Simulation summary

Q: What does r2SCAN with spin–orbit coupling give for mobile electrons in silver cadmium indium selenide (AgCdInSe$_{3}$) (space group #8) (remark: The undoped crystal's own electrons and holes change the coefficient by 10 μV/K or more up to 10¹⁸ per cm³ at 600 K and up to 10¹⁹ at 900 K, and the second set's often at heavier doping and lower temperature too. Those values hang on the gap, and on giving electrons and holes the same relaxation time. r2SCAN usually makes a gap too narrow. HSE06 gives these bands a gap of 0.71 eV)?
A: The highest power factor over relaxation time (300 K) is 0.93 ×10¹⁰ W/(m K² s), the highest power factor over relaxation time (600 K) is 2.6 ×10¹⁰ W/(m K² s) and the highest power factor over relaxation time (900 K) is 4.9 ×10¹⁰ W/(m K² s).

Task: estimate the r²SCAN result for MgHf5 (space group P-62m).
Answer: field gradient Vzz (Mg) 0.20 ×10²¹ V/m², field gradient's asymmetry (Mg) 0.00, quadrupole coupling size (Mg) 0.978 MHz and highest NQR line (Mg) 0.294 MHz

Task: estimate the r²SCAN result for monoclinic Gd7TmGa8O24 (space group Cm, monoclinic).
Answer: shear modulus 91 GPa and Young's modulus 237 GPa

Task: estimate the r²SCAN result for Sc$_{5}$Mg$_{2}$Hf$_{2}$Ga$_{4}$B$_{16}$ (space group #166).
Answer: flatness of the equilibrium shape 2.96, share of the equilibrium shape on its main form of face 60 %, mean surface energy of the equilibrium shape 1.45 J/m² and formation energy of a 5 nm particle -0.540 eV per atom